compound, space group, method, result
BaTaVO6, P3, r2SCAN, powder d_eff 6.64 pm/V; maximum second-order NLO coefficient d for co-polarized fundamental and SH waves 9.98 pm/V; Miller's delta 0.200 pm/V
YNiGe2, Immm, r2SCAN, average Bader charge of Y 1.68 e; average Bader charge of Ni -0.57 e; average Bader charge of Ge -0.56 e
AgSmO2, R-3m, PBEsol, D(E) averaged from about 0.2 eV below to about 0.2 eV above E_F 1.531 states/eV per atom; average v_F 0.556 10⁵ m/s; degree of spin polarisation around E_F 100 %; largest on-site spin moment 5.048 μB
Mg2Ti2Pt3, R3m, r2SCAN, Ti 3d PDOS per atom integrated over occupied states 2.9; centre of gravity of the occupied Ti 3d states with respect to the Fermi energy -2.43 eV; Pt 5d PDOS per atom integrated over occupied states 9.1; centre of gravity of the occupied Pt 5d states with respect to the Fermi energy -4.22 eV